strontium magnesium zirconium sulfide Sr2MgZrS5 (Cmc21) | r²SCAN | NLO coefficient d_powder 2.49 pm/V | largest nonlinear optical coefficient d with fundamental and second harmonic polarised in the same direction 4.41 pm/V | Miller's ratio 0.026 pm/V
strontium tin selenide SrSn3Se4 (Pm) | r²SCAN | NLO coefficient d_powder 77.1 pm/V | largest nonlinear optical coefficient d with fundamental and second harmonic polarised in the same direction 103 pm/V | Miller's ratio 0.041 pm/V
BaCu2F2S2Sr (P4mm) | r²SCAN | NLO coefficient d_powder 5.23 pm/V | largest nonlinear optical coefficient d with fundamental and second harmonic polarised in the same direction 6.16 pm/V | Miller's ratio 0.081 pm/V
InPS4 (I-4) | r²SCAN | NLO coefficient d_powder 23.9 pm/V | largest nonlinear optical coefficient d with fundamental and second harmonic polarised in the same direction 32.7 pm/V | Miller's ratio 0.344 pm/V
Zn2(PO4)(OH) (Pnnm) | r²SCAN | NLO coefficient d_powder 0.00 pm/V | largest nonlinear optical coefficient d with fundamental and second harmonic polarised in the same direction 0.00 pm/V